Compound  Symmetry  System  Theory  Remark  Result
Ti₄SnO₁₀  P1̄  holes  r2SCAN+SOC  -  (S²σ/τ)_max at T = 300 K 5.2 ×10¹⁰ W/(m K² s); (S²σ/τ)_max at T = 600 K 14 ×10¹⁰ W/(m K² s); (S²σ/τ)_max at T = 900 K 22 ×10¹⁰ W/(m K² s)
Li₂Pd(IO₃)₆  P3  -  r²SCAN  -  mean Bader atomic volume of lithium 3.2 Å³; mean Bader atomic volume of palladium 10.8 Å³; mean Bader atomic volume of iodine 16.3 Å³; mean Bader atomic volume of oxygen 15.4 Å³
Sr₆AlMo₃O₁₄  C2  -  r2SCAN+U  -  V_zz(Al) -1.08 ×10²¹ V/m²; Al-site field-gradient asymmetry parameter 0.90; absolute value of the nuclear quadrupole coupling constant of aluminum 3.84 MHz; highest Al NQR frequency 1.03 MHz
Sr₂CdI₆  C2/m  -  HSE  -  calculated band gap 3.30 eV
rock-salt niobium monocarbide  -  -  r²SCAN  -  vibrational free energy F_vib at T = 50 K 70 meV per atom; vibrational free energy F_vib at T = 100 K 69 meV per atom; vibrational free energy F_vib at T = 200 K 60 meV per atom; vibrational free energy F_vib at T = 298 K 45 meV per atom; vibrational free energy F_vib at T = 600 K -37 meV per atom; vibrational free energy F_vib at T = 1000 K -200 meV per atom
Na₃Pr₂TbTe₆  C2/m  -  HSE  4f levels left out  calculated direct gap E_g^dir 2.29 eV; calculated electronic band gap E_g with SOC included 1.43 eV; calculated smallest same-k valence-to-conduction gap with SOC 2.19 eV
BaMgGa3  -  (100) film, about 14 Å thick, with Sn for the outermost Ga  HISS  -  WF 3.79 eV
Nb2TaMo  Pmmm  -  GGA-PBEsol  -  volume per atom 16.9 Å³ per atom